Calculated properties

When monoclinic Sc8C2N3 in C2/m is calculated with r2SCAN, quasi-harmonic to first order, at constant pressure, with the electrons' part, if any, the Cp(300 K) from r2SCAN is 268 J/(mol K).
We ran PBEsol+DMFT on hexagonal ScTi2N in P63/mmc and found that its linear specific heat coefficient γ is 12.404 mJ/(mol K²).
We ran PBEsol+DMFT on orthorhombic MoHfSi4C6 in Pmm2 and found that its linear specific heat coefficient γ is 4.79 mJ/(mol K²).
When Cu2Ge in I4/mmm is calculated with r2SCAN, the formation energy relative to the convex hull is 116 meV atom⁻¹, the E_coh is 3.77 eV per atom, the N(EF) is 0.29 per eV per atom, the bare Sommerfeld coefficient is 2.04 mJ/(mol K²) and the mass per unit volume is 8.39 g/cm³.
When delta-ZrH2 in Fm-3m is calculated with r2SCAN, the formation energy relative to the convex hull is 10 meV atom⁻¹, the E_coh is 4.08 eV per atom, the N(EF) is 0.52 per eV per atom, the bare Sommerfeld coefficient is 3.66 mJ/(mol K²) and the mass per unit volume is 5.61 g/cm³. In the lab, ZrH2 (I4/mmm) shows a cohesive energy of 4.19 eV per atom. In the lab, ZrH2 (fct, I4/mmm) shows a density of 5.61 g/cm³.
When Pd6Pt5Sn in Cmmm is calculated with r2SCAN, the formation energy relative to the convex hull is 15 meV atom⁻¹, the E_coh is 4.87 eV per atom, the N(EF) is 1.04 per eV per atom, the bare Sommerfeld coefficient is 29.3 mJ/(mol K²), the mass per unit volume is 15.6 g/cm³ and the ΔEf with SOC is -0.175 eV per atom.
We ran PBEsol+DMFT on Zr2MoAg in P4/mmm and found that its linear specific heat coefficient γ is 8.832 mJ/(mol K²).
We ran r2SCAN on trigonal Bi2RhMg in P-3m1 and found that its formation energy relative to the convex hull is 11 meV atom⁻¹, its E_coh is 3.21 eV per atom, its N(EF) is 0.39 per eV per atom, its bare Sommerfeld coefficient is 3.64 mJ/(mol K²), its mass per unit volume is 9.45 g/cm³ and its ΔEf with SOC is -0.245 eV per atom.